r2SCAN meta-GGA predicts that La2CuHfS5 (space group Cmc21) has a cell volume per atom of 21 Å^3/atom.
r2SCAN meta-GGA gives Y2RuB10 (space group Pbam) a cell volume per atom of 10 Å^3/atom.
DFT (PBEsol) gives Mg3STe2 (space group P-3m1) ((10-10)-plane biaxial strain: +1%) a cell volume per atom of 23 Å^3/atom.
DFT-LDA gives Ga6P3SbAs2 (space group Cm) a cell volume per atom of 22 Å^3/atom.
r2SCAN+rVV10 predicts that C12H14N2O3 (space group P-1) has a cell volume per atom of 8 Å^3/atom.
r2SCAN+rVV10 gives K6SnI8 (space group Fm-3m) a cell volume per atom of 45 Å^3/atom.
PET-OMAD-S (machine-learned potential) predicts that ScNbGe (space group P4/nmm) has a cell volume per atom of 19 Å^3/atom.
PET-MAD-S 1.6 (machine-learned potential) gives Au2Ag6Bi (space group Immm) a cell volume per atom of 19 Å^3/atom.